DFT results

r2SCAN+rVV10 run on Cs2SnI6 [Fm-3m] finished: electric field gradient Vzz at Cs = 0.00 ×10²¹ V/m², electric field gradient Vzz at Sn = 0.00 ×10²¹ V/m², electric field gradient Vzz at I = 56.2 ×10²¹ V/m², I-site field-gradient asymmetry parameter = 0.00, I quadrupolar coupling constant CQ (absolute value) = 934 MHz, highest NQR transition frequency for I = 280 MHz
DFT (r2SCAN) run on Fe2CoPd5 [Pbam, no. 55] finished: electric field gradient Vzz at Fe = -0.37 ×10²¹ V/m², Fe-site field-gradient asymmetry parameter = 0.63, electric field gradient Vzz at Co = -1.22 ×10²¹ V/m², Co-site field-gradient asymmetry parameter = 0.77, Co quadrupolar coupling constant CQ (absolute value) = 12.4 MHz, highest NQR transition frequency for Co = 2.49 MHz
DFT (r2SCAN) run on SrLaON [P4/mmm, no. 123] finished: electric field gradient Vzz at Sr = -6.21 ×10²¹ V/m², Sr-site field-gradient asymmetry parameter = 0.00, Sr quadrupolar coupling constant CQ (absolute value) = 45.8 MHz, highest NQR transition frequency for Sr = 7.63 MHz, electric field gradient Vzz at La = 14.7 ×10²¹ V/m², La-site field-gradient asymmetry parameter = 0.00
DFT (r2SCAN) run on BaCaAu2 [P63/mmc, no. 194] finished: electric field gradient Vzz at Ba = -5.75 ×10²¹ V/m², Ba-site field-gradient asymmetry parameter = 0.00, Ba quadrupolar coupling constant CQ (absolute value) = 32.8 MHz, highest NQR transition frequency for Ba = 16.4 MHz, electric field gradient Vzz at Ca = 4.26 ×10²¹ V/m², Ca-site field-gradient asymmetry parameter = 0.00
r2SCAN+rVV10 run on Ra2I3Br [C2/m, no. 12] finished: electric field gradient Vzz at Br = -0.78 ×10²¹ V/m², Br-site field-gradient asymmetry parameter = 0.25, Br quadrupolar coupling constant CQ (absolute value) = 5.82 MHz, highest NQR transition frequency for Br = 2.94 MHz
DFT (r2SCAN) run on KPa(PO4)2 [P-3, no. 147] finished: electric field gradient Vzz at K = 2.17 ×10²¹ V/m², K-site field-gradient asymmetry parameter = 0.00, K quadrupolar coupling constant CQ (absolute value) = 3.17 MHz, highest NQR transition frequency for K = 1.58 MHz, electric field gradient Vzz at Pa = -25.6 ×10²¹ V/m², Pa-site field-gradient asymmetry parameter = 0.00
DFT (r2SCAN) run on RbAgSO4 [P31c, no. 159] finished: electric field gradient Vzz at S = -0.49 ×10²¹ V/m², S-site field-gradient asymmetry parameter = 0.00, S quadrupolar coupling constant CQ (absolute value) = 0.825 MHz, highest NQR transition frequency for S = 0.412 MHz
DFT (r2SCAN) run on Ca4Pd3Ga [Pmm2, no. 25] finished: electric field gradient Vzz at Ga = 6.51 ×10²¹ V/m², Ga-site field-gradient asymmetry parameter = 0.14, Ga quadrupolar coupling constant CQ (absolute value) = 26.9 MHz, highest NQR transition frequency for Ga = 13.5 MHz